First-principles data

Experiment gives FePO4 (phase not stated) a density of 3.04 g/cm³. Calculations on FePO₄ (space group I-4) with r2SCAN+U yield a D_calc of 2.52 g/cm3 and a decomposition energy (negative if stable) of 28 meV atom⁻¹.
With r2SCAN+rVV10, we obtain for K3Bi2Br9 (space group R32) a net magnetic moment μ of 0.00 Bohr magnetons per atom.
Calculations on cubic K₂Sn₂O₃ with r2SCAN+rVV10, averaged at 300 K yield a direction-averaged hole mass of 0.25 m_e.
With r2SCAN+rVV10, we obtain for InO(OH) (space group P2₁3) a net magnetic moment μ of 0.00 Bohr magnetons per atom.
With r2SCAN+D4, we obtain for LaAsS (space group Pnma) a ⁷⁵As nuclear quadrupole resonance (NQR) frequency of 122.7 MHz.
Calculations on the (010) surface of KNa₂Cl₃ (space group Immm) (11.8 Å thick layer) with PBE+D3 yield a theoretical lowest direct bandgap of 4.996 eV.
With DFT-r2SCAN, we obtain for Eu₂HF₃ (space group Pmn2₁) a largest local moment of 6.72 Bohr magnetons, a volume magnetization μ0M of 1.85 T and a FM stabilisation energy against the most favourable competing order of 3 meV per magnetic atom.
Measurements on Pr2O3 (phase not stated) find a band gap of 3.9 eV. Calculations on Pr₂O₃ (space group P-4m2) with DFT-r2SCAN (remark: 4f levels left out) yield a theoretical energy band gap of 2.04 eV.